* Al₂F₂O₈P₂Sr in P2₁2₁2₁: r2SCAN electron effective mass along [100] 0.54 m_e, electron m* (∥ b) 0.71 m_e, electron mass parallel to the c-axis 0.72 m_e
* Cr2Ti3V(PO4)6 in P1: r2SCAN+U energy offset ΔE to the next same-spin valence band 0.87 eV, E_VBM − E_VBM(opposite spin) 0.11 eV
* Ru₂Si(001)/ThO₂(111): r2SCAN+rVV10 closest atomic contact across the interface 1.74 angstrom, interface dipole Δ 1.40 eV
* CrF₆KMn in P-31c: r2SCAN+U volume magnetization μ0M 0.65 T
* C14H12InN5O8 in Aea2, neutral N vacancy, site 8b at 0.18 0.04 0.19, N-rich: r2SCAN+rVV10 E_f (unrelaxed) 3.59 eV, net moment change 1 μ_B
* Ba₂LaMnTe₅ in Cmc2₁: r2SCAN+rVV10 heat of formation -1.55 eV/atom
* h-BN in P6₃/mmc, T/K = 300: r2SCAN+rVV10 wavenumber below which vibrational modes carry 50% of the heat current 289 cm^-1, wavenumber below which vibrational modes carry 90% of the heat current 726 cm^-1
* B₆CaNi₁₂ in R-3m: r2SCAN mean atoms-in-molecules (AIM) charge on Ca 1.46 e, mean atoms-in-molecules (AIM) charge on Ni 0.01 e, mean atoms-in-molecules (AIM) charge on B -0.27 e
* F₁₂Os₂Ra in P-1: r2SCAN+rVV10 heat of formation -2.51 eV/atom
* AgK₂S₈Sn₃ in R3m: r2SCAN+rVV10 N(EF) with SOC 0.14 per eV per atom
* B₃GeO₇Rb in Pna2₁: r2SCAN shifted to the HSE06 gap refractive index along the a axis at 589 nm 1.57, nb(589 nm) 1.58, refractive index for 589 nm light polarised parallel to the c-axis 1.58
* BiHInK in P3m1: LDA bulk modulus K 24 GPa
* C₁₂H₃₂Cl₂MgN₄O₆ in P-1: r2SCAN+rVV10 shifted to the HSE06 gap RI at 589 nm (vibration direction 39° from b) 1.54, RI at 589 nm (vibration direction 57° from b) 1.60, refractive index (589 nm, 44° from c) 1.66
* Au₃GeLa₂ in Pmm2: r2SCAN occupation n_4s per Ge atom 1.5, mean energy of the filled germanium 4s states measured from the Fermi level -8.65 eV, occupation n_4p per Ge atom 3.0, mean energy of the filled germanium 4p states measured from the Fermi level -2.62 eV
* Y3Rh2In3 in P-62m: r2SCAN unscreened Drude plasma frequency ħω_p 3.93 eV, minimum unscreened plasma energy over polarizations 3.31 eV, first (lowest) plasmon energy 12.91 eV, plasmonic figure of merit −ε′/ε″ at 633 nm 0.44, solar absorptance αs (opaque) 37 %, daylight transmission at 10 nm thickness 32 %
* Mg4NiGa in I422: HSE06 heat of formation -0.18 eV/atom